## lanthanum cerium iron germanide LaCe₂Fe₃Ge₉ (space group Fmm2)
PET-OMat-S (machine-learned potential) results
cell volume (60 atoms): 1116 Å³

## intermetallic Ni₂RhAl₄ (space group I4/mmm)
DFT-r2SCAN results
cell volume (Z = 2): 191.1 Å³

## ordered Hf₀.₅Zr₀.₅Si (space group P2₁/m)
DFT-PBE results
cell volume (8 atoms): 139.7 Å³

## intermetallic Ti₄W₅ (space group I4/mmm)
DFT (LDA) results
cell volume: 277.4 Å³
number of atoms in the cell: 18

## sodium lithium titanium carbide Na₂LiTi₃C₃ (space group Cmcm)
DFT-r2SCAN results
cell volume: 613.1 Å³
number of atoms in the cell: 36

## praseodymium platinum telluride Pr₄Pt₃Te (space group Cmcm)
DFT-r2SCAN results
cell volume (Z = 4): 857.9 Å³
volume per atom: 26.81 Å³

## potassium silver rhodium fluoride KAg₂RhF₆ (space group R-3)
DFT (LDA) results
cell volume (hexagonal axes, 30 atoms): 424.4 Å³
volume per atom: 14.15 Å³

## Pb2CdCl6 (space group Pmc21)
r2SCAN+rVV10 results
cell volume: 423.0 Å³
number of atoms in the cell: 18

## titanium(II) selenide (space group P6₃/mmc)
PET-OMat-S (machine-learned potential) results
cell volume: 68.93 Å³
number of formula units Z: 2
volume per atom: 17.23 Å³

## α-cristobalite silicon(IV) oxide (space group P4₃2₁2)
DFT-PBE results
cell volume: 183.4 Å³
number of atoms in the cell: 12

## magnesium manganese nitride MgMnN₂ (space group R-3m)
DFT-r2SCAN results
cell volume (hexagonal axes, 12 atoms): 108.5 Å³
volume per atom: 9.040 Å³

## BaCo2Si2 (space group I4/mmm)
SG4 results
cell volume (Z = 2): 178.1 Å³
volume per atom: 17.81 Å³